Computed values

Q: What does r2SCAN give for TlSe-type InGaTe<sub>2</sub> (No. 140)?
A: The cell volume V is 494.8 Å³, the number of formula units Z is 4 and the volume per atom is 30.93 Å³.

Q: What does r2SCAN give for trigonal TiSiC<sub>2</sub> (No. 156)?
A: The volume of the unit cell is 93.56 Å³ and the number of atoms in the cell is 8.

Task: estimate the r²SCAN+rVV10 result for SrTeS3 (#62).
Answer: unit cell volume 527.0 Å³ and number of formula units Z 4

Q: What does BEEF-vdW give for RbScO2 (R-3m)?
A: The conventional cell volume (hexagonal axes) is 182.6 Å³ and the number of formula units Z is 3.

Task: estimate the PBEsol result for Cd7BeSeTe7 (R3m).
Answer: conventional cell volume (hexagonal axes) 1533 Å³ and number of atoms in the cell 48

Task: estimate the PET-OMat-S (machine-learned potential) result for orthorhombic Hf (No. 72).
Answer: volume of the unit cell (12 atoms) 271.7 Å³ and volume per atom 22.64 Å³

Task: estimate the MACE-MPA-0 (machine-learned potential) result for Zr2InS4 (P2/m).
Answer: unit cell volume (Z = 1) 183.6 Å³

Q: What does r2SCAN give for tetragonal Li<sub>2</sub>BaP<sub>2</sub> (No. 139)?
A: The volume of the unit cell is 199.1 Å³ and the number of atoms in the cell is 10.

Task: estimate the PET-MAD-S 1.6 (machine-learned potential) result for monoclinic GeSn<sub>4</sub>C (No. 8).
Answer: volume of the unit cell 306.9 Å³ and number of formula units Z 2

Q: What does EAM (force field) give for monoclinic MoPt<sub>3</sub>Ni (No. 15)?
A: The volume of the conventional unit cell (Z = 4) is 285.7 Å³.

Q: What does PBE give for MoGeSi (P4/mmm)?
A: The unit cell volume is 86.86 Å³ and the number of atoms in the cell is 6.

Task: estimate the r2SCAN result for tetragonal LaYCuAg (No. 99).
Answer: unit cell volume (4 atoms) 95.96 Å³

Q: What does PBEsol give for triclinic Ga<sub>4</sub>Al<sub>2</sub>PBi<sub>3</sub>Sb<sub>2</sub> (No. 1)?
A: The unit-cell volume (Z = 1) is 341.6 Å³ and the volume per atom is 28.47 Å³.

Q: What does r²SCAN+rVV10 give for NaZn2InTe4 (I-42m)?
A: The unit cell volume is 518.1 Å³, the number of atoms in the cell is 16 and the volume per atom is 32.38 Å³.

Task: estimate the PW91 result for hexagonal SnGe (No. 186).
Answer: cell volume V 118.9 Å³, number of formula units Z 2 and volume per atom 29.73 Å³

Task: estimate the MACE-MPA-0 (machine-learned potential) result for B20 CoSi (P213).
Answer: cell volume V (Z = 4) 85.90 Å³ and volume per atom 10.74 Å³

Task: estimate the r²SCAN+U result for tetragonal CoMn<sub>2</sub>F<sub>6</sub> (No. 136).
Answer: conventional cell volume (18 atoms) 228.6 Å³

Task: estimate the HSE06 result for stephanite (Ag<sub>5</sub>SbS<sub>4</sub>).
Answer: unit cell volume (Z = 4) 895.6 Å³

Task: estimate the r²SCAN+rVV10 result for trigonal Sn<sub>2</sub>PtS<sub>6</sub> (No. 162).
Answer: cell volume V (9 atoms) 199.2 Å³

Task: estimate the PBEsol result for monoclinic In<sub>5</sub>Ga<sub>3</sub>P<sub>8</sub> (No. 12).
Answer: conventional cell volume (32 atoms) 603.4 Å³

Task: estimate the r²SCAN+rVV10 result for NaSH (P4mm).
Answer: volume of the unit cell 64.20 Å³ and number of formula units Z 1

Task: estimate the PBE result for hexagonal AgCuN (No. 194).
Answer: volume of the conventional unit cell (Z = 2) 79.83 Å³

Q: What does PBEsol give for Zr8LiPdAg2 (I4/mmm)?
A: The unit cell volume (Z = 2) is 482.0 Å³.

Task: estimate the HSE06 result for rhombohedral Nb<sub>2</sub>AlC (No. 160).
Answer: volume of the conventional unit cell (hexagonal axes) 172.6 Å³ and number of formula units Z 3

Q: What does PBEsol give for monoclinic YNbO<sub>4</sub> (No. 4)?
A: The volume of the conventional unit cell is 141.0 Å³, the number of formula units Z is 2 and the volume per atom is 11.75 Å³.

Q: What does LAK give for orthorhombic WMoRh<sub>2</sub> (No. 47)?
A: The conventional cell volume (4 atoms) is 60.41 Å³ and the volume per atom is 15.10 Å³.

Task: estimate the WC result for cubic MgNi<sub>2</sub>Ga (No. 225).
Answer: volume of the unit cell (16 atoms) 201.1 Å³

Q: What does r²SCAN+D3 give for CdI2-type MgI<sub>2</sub>?
A: The unit cell volume is 103.1 Å³ and the number of formula units Z is 1.

Q: What does r2SCAN give for tetragonal HfZrPt<sub>6</sub> (No. 123)?
A: The unit cell volume is 129.4 Å³ and the number of formula units Z is 1.

Task: estimate the SevenNet-l3i5 (machine-learned potential) result for orthorhombic ScBiO<sub>3</sub> (No. 62).
Answer: unit cell volume 267.0 Å³ and number of atoms in the cell 20

Task: estimate the r2SCAN result for orthorhombic Sr<sub>3</sub>MnN<sub>3</sub> (No. 63).
Answer: conventional cell volume (Z = 4) 501.2 Å³

Q: What does OFR2 give for tetragonal NaGaO<sub>2</sub> (No. 122)?
A: The unit cell volume is 204.0 Å³ and the number of atoms in the cell is 16.